{"compound": "MgS/ZnxMg1−xS (x = 0.1875) heterojunction grown on GaAs(001)", "method": "HSE06 with spin–orbit coupling", "conduction band step from the first layer to the second layer [eV]": -0.139, "valence band step from the second layer to the first layer [eV]": -0.236, "calculated Eg(first layer) [eV]": 4.534, "calculated Eg(second layer) [eV]": 4.159}
{"compound": "GaAlZn4O7", "space_group": "P63/mmc, #194", "method": "LC-ωPBE", "calculated band gap Eg [eV]": 8.79}
{"compound": "(0001)-oriented AlBeB4 surface", "space_group": "P6/mmm, #191", "method": "r2SCAN meta-GGA", "remark": "perhaps lowered by a distortion", "surface energy σ [J m⁻²]": 1.70}
{"compound": "Li6Cu2ZnGe3", "space_group": "Imm2", "system": "(031) surface", "method": "r2SCAN+rVV10", "surface energy σ [J m⁻²]": 0.93}
{"compound": "MoW2Te2Se4", "space_group": "P3m1, #156", "method": "r2SCAN+rVV10", "E_hull [meV per atom]": 66, "E_coh [eV/atom]": 4.74, "mass per unit volume [g/cm3]": 8.34, "formation energy E_f calculated with spin–orbit coupling (SOC) [eV/atom]": -0.426}
{"compound": "Sn2In2Pd", "space_group": "I41/amd, #141", "method": "r2SCAN meta-GGA", "(ρλ)_max (worst transport axis) [×10⁻¹⁶ Ω m²]": 18.5}
{"compound": "Zn3IrRh2Zr3", "space_group": "P-62m, #189", "method": "r2SCAN meta-GGA", "average Bader charge of Zr [e]": 1.63, "average Bader charge of Rh [e]": -1.66, "average Bader charge of Ir [e]": -1.45, "average Bader charge of Zn [e]": -0.05}
{"compound": "Pt2Cm2O7", "space_group": "Fd-3m, #227", "method": "r2SCAN meta-GGA", "effective mass of electrons [m0]": 1.20}
{"compound": "FeMnTe2", "space_group": "P-4m2, #115", "method": "rVV10+SOC", "near-Fermi-level density of states (DOS, window half-width ≈ 0.2 eV) [states/eV per atom]": 0.520, "maximum atom-resolved spin moment [μB]": 2.228, "magnitude of the largest atomic orbital magnetic moment [μB]": 0.074}
{"compound": "BiSrPbSbO6", "space_group": "F-43m, #216", "system": "at the lattice parameters of BaSrBiSbO6", "method": "HSE06 hybrid DFT", "calculated band gap Eg [eV]": 2.26}
{"compound": "YInO3", "space_group": "P63cm", "system": "Mg on Y's site, site 2a at 0 0 0", "method": "HSE06 hybrid DFT", "remark": "further charges may be stable", "trap level Et − Ev (2+/+) [eV]": 0.73, "trap depth Ec − Et (2+/+) [eV]": 2.86, "trap level Et − Ev (+/-) [eV]": 1.08, "trap depth Ec − Et (+/-) [eV]": 2.51}
{"compound": "Y3CaS4", "space_group": "I4/mmm, #139", "method": "r2SCAN meta-GGA", "DOS at EF [per eV per atom]": 0.35}
{"compound": "CdHgZn2O4", "space_group": "R3m", "method": "HSE06 hybrid DFT", "effective mass of electrons [m0]": 0.14}
{"compound": "Al3MgSrSi", "space_group": "P3m1, #156", "method": "DFT (PBEsol)", "near-Fermi-level density of states (DOS, window half-width ≈ 0.4 eV) [states/eV per atom]": 0.364}
{"compound": "BiAlMg2O6", "space_group": "R3, #146", "method": "DFT (PBEsol)", "formation energy from the elements [eV/atom]": -2.17}
{"compound": "orthorhombic KAs(001) on tetragonal Sr3SiO5(101)", "method": "r2SCAN+rVV10", "separation work [J m⁻²]": 0.666, "closest atomic contact across the interface [Å]": 2.62, "interface dipole (ID) [eV]": -0.817}